First-principles data

| Crystal | Space group | System | Functional | Conduction band minimum below the vacuum level [eV] |
|---|---|---|---|---|
| defect chalcopyrite Al2ZnSe4 (001) | - | half a layer of Al termination above 2 Se, from the bulk band edges | DFT-HSE06 | 4.51 |
| barium yttrium silver selenide (BaYAgSe3) | P2_1/m | (001) slab, Se termination above YSe, from the bulk band edges | r2SCAN+rVV10 | 3.98 |
| gadolinium phosphide (GdP5) | P2_1/m | (010) slab, GdP termination above P, from the bulk band edges | DFT-r2SCAN | 4.07 |
| KLiYF5 | P21/c | (010) surface, ending in Li over F, F, K, F, F and F, from the bulk band edges | DFT-HSE06 | -0.63 |